First-principles data

## Ca₃Bi₂Ge₃O₁₂ (Ia3̄d, #230)
DD-r2SCANH with spin-orbit coupling results
theoretical band gap: 4.56 eV

## TaO (P6̄2m, #189)
r²SCAN results
theoretical band gap: 0.00 eV

## GaBr (C2/m, #12)
r2SCAN+rVV10 results
theoretical band gap: 0.66 eV

## Ru3PtAl4 (Pmmm)
r²SCAN results
theoretical band gap: 0.00 eV

## Nb₂Sb₂S₇ (Imm2, #44)
HSE results
theoretical band gap: 0.82 eV

## stannite-type Cu₂HgSnTe₄
r2SCAN0 results
theoretical band gap: 1.27 eV

## PtTe, (101) film, about 14 Å thick, with O for the outermost Te
SOGGA results
theoretical band gap: 0.00 eV

## MgSe₂ (C2/m, #12)
HSE results
theoretical band gap: 0.57 eV

## Li2SnSSe2 (Imm2)
MS0 results
theoretical band gap: 1.27 eV

## BSb (F4̄3m, #216)
HSE06, corrected for spin-orbit coupling results
theoretical band gap: 1.11 eV

## RbMn₂PuI₈ (P3̄, #147)
r2SCAN+U results
theoretical band gap: 1.17 eV

## Sr₂CoO₂Cl₂ (I4/mmm, #139)
optB86b-vdW results
theoretical band gap: 0.00 eV

## GdMoO₄ (I4₁/amd, #141)
r2SCAN+U results
theoretical band gap: 0.89 eV

## MgSc₅Se₆ (C2/m, #12), (010) slab, t_film = 11.5 Å
r²SCAN results
theoretical band gap: 0.00 eV

## ZrNiSi (C2/m, #12)
HSE results
theoretical band gap: 0.00 eV

## BiFeO3 (R-3c)
PBEsol+DMFT results
theoretical band gap: 1.93 eV

## V₆CrMo₃ (Amm2, #38)
r²SCAN results
theoretical band gap: 0.00 eV

## Cd₅S₃SeTe (Imm2, #44), (100) slab, t_film = 6.4 Å
HSE results
theoretical band gap: 1.94 eV

## Sr2ZnPAs (Cmc21), (100) surface, 8.4 Å film
HSE results
theoretical band gap: 1.19 eV

## Ta4MoRuC2N4 (Cm)
DFT-LDA results
theoretical band gap: 0.00 eV

## Sr3Ni2In3 (Cmcm)
r²SCAN results
theoretical band gap: 0.00 eV

## TlLaCu₂F₈ (I422, #97)
r²SCAN results
theoretical band gap: 1.99 eV

## thortveitite (Sc₂Si₂O₇) (C2/m, #12)
HSE results
theoretical band gap: 6.39 eV

## Ti₆PdGaN₂ (Fm3̄m, #225)
r²SCAN results
theoretical band gap: 0.00 eV